Computed values

## Zn₄P₆N₁₂Te (I4̄3m), (110)-oriented surface, outermost layer half a layer of P, subsurface 2 N
DFT (r2SCAN) results
outer atoms move out from slab middle (P): 0.04 Å

## Rb2In3 (I4/mmm), (110) surface, ending in half a plane of Rb over In
DFT (r2SCAN) results
outer atoms move out from slab middle (Rb): 0.43 Å

## BaYPd₂As₂ (P3̄m1), (0001)-oriented surface, outermost layer half a layer of Ba, subsurface PdAs
DFT (r2SCAN) results
outer atoms move out from slab middle (Ba): -0.38 Å

## Y(SeO₃)F (P2₁/m), (001)-oriented surface, outermost layer O, subsurface Se
DFT (r2SCAN) results
outer atoms move out from slab middle (O): -0.55 Å

## CaFe₂O(BO₃)₂ (R32), (0001)-oriented surface, outermost layer half a layer of Ca, subsurface O₃B
r2SCAN+U results
outer atoms move out from slab middle (Ca): -0.83 Å

## Mg8IrAu2 (C2/m), (100) surface, ending in MgAu over Mg
DFT (r2SCAN) results
outer atoms move out from slab middle (Au): -0.25 Å
outer atoms move out from slab middle (Mg): -0.23 Å

## TlDyTe2 (R-3m), (10-14) surface, ending in Te over TlDy
r2SCAN+rVV10 results
outer atoms move out from slab middle (Te): 0.03 Å

## PtB (R3̄m), (0001)-oriented surface, outermost layer Pt, subsurface B
DFT (r2SCAN) results
outer atoms move out from slab middle (Pt): -0.08 Å

## Ba2CaTe3 (P-3m1), (10-10) surface, ending in BaTe over CaTe
r2SCAN+rVV10 results
outer atoms move out from slab middle (Ba): -0.15 Å
outer atoms move out from slab middle (Te): 0.16 Å

## alpha-Ca, (100)-oriented surface, outermost layer Ca, subsurface Ca
DFT (r2SCAN) results
outer atoms move out from slab middle (Ca): -0.07 Å

## SrSn₂Se₃ (Immm), (001)-oriented surface, outermost layer SnSe, subsurface SrSe
r2SCAN+rVV10 results
outer atoms move out from slab middle (Sn): -0.17 Å
outer atoms move out from slab middle (Se): -0.09 Å

## U₃Si (I4/mcm), (101)-oriented surface, outermost layer U, subsurface USi
DFT (r2SCAN) results
outer atoms move out from slab middle (U): 0.00 Å